Q: What does r²SCAN give for the (103) surface plane of SrNi2Ge2 (I4/mmm) (top layer Ni, then Ge)?
A: The WF is 3.52 eV.

Q: What does r²SCAN give for α-SnF2?
A: The 46 component of the elastic stiffness tensor in Voigt notation is 6.0 GPa.

Q: What does HSE06 give for TiCuGaAl (Pmmm) (on the lattice of HfCuGaAl)?
A: The frequency of the lowest Γ-point optical mode (negative values denote imaginary frequencies) is 99.88 cm-1.

Task: estimate the r2SCAN+SOC result for electrons in the conduction band of Ag2HfAs2O6 (C2/m).
Answer: Seebeck coefficient α for a doping density of 1e+18/cm³ at room temperature -418 μV/K, Seebeck coefficient α for a doping density of 1e+19/cm³ at room temperature -226 μV/K, Seebeck coefficient α for a doping density of 1e+20/cm³ at room temperature -77 μV/K and Seebeck coefficient α for a doping density of 1e+21/cm³ at room temperature -23 μV/K

Q: What does r2SCAN+SOC give for electrons in the conduction band of Cu2MgSiSe2S2 (Fmm2)?
A: The maximum power factor divided by relaxation time at room temperature with a Seebeck coefficient magnitude of at least 100 μV/K is 1.9 ×10¹⁰ W/(m K² s) and the maximum power factor divided by relaxation time at 600 K with a Seebeck coefficient magnitude of at least 100 μV/K is 5.8 ×10¹⁰ W/(m K² s).

Task: estimate the GGA-PBEsol result for In3Ga4N4As3 (R3m).
Answer: formation enthalpy -0.02 eV per atom

Q: What does r²SCAN give for 2H-NbSe2 (P63/mmc)?
A: The theoretical band gap is 0.00 eV.
Measurements on it find a band gap of 0 eV (a metal, no gap).

Task: estimate the r²SCAN result for Ti2Co4Al3 (P-3m1).
Answer: principal component of the electric field gradient at the titanium site 1.17 ×10²¹ V/m², (Vxx − Vyy)/Vzz at the Ti site 0.00, Ti quadrupolar coupling magnitude 7.01 MHz and highest Ti NQR frequency 1.50 MHz

Q: What does r²SCAN give for Pd5Pt5Cu2 (C2/m)?
A: The volume-specific absorption cross-section σ_abs/V of a small sphere in H₂O (400–700 nm) is 14 μm²/μm³ and the volume-specific absorption cross-section σ_abs/V of a small sphere in H₂O (700–1350 nm) is 2.5 μm²/μm³.

Task: estimate the r²SCAN result for V_Ga-F_i in wurtzite GaN (remark: v_Ga–F_i(0) can rearrange into a lower defect; v_Ga–F_i can rearrange into a lower defect).
Answer: (+/0) defect level above the top of the valence band 0.49 eV and acceptor ionization energy (0/-) 1.08 eV

Q: What does r²SCAN give for Mn at infinite dilution in MgAg2In (Fm-3m) (remark: it replaces Mg; with a chemical potential of -0.46 eV for the replaced atom)?
A: The dissolution energy from the elemental solute is 0.16 eV.

Q: What does PBEsol+DMFT give for Co3Pt2Al3 (R-3m) (on the lattice of Co3Pt2Ni3)?
A: The theoretical band gap is 0.00 eV.